Calculations on CuAsSe2 in Pnma with HSE06 with spin-orbit coupling yield a theoretical band gap of 0.88 eV.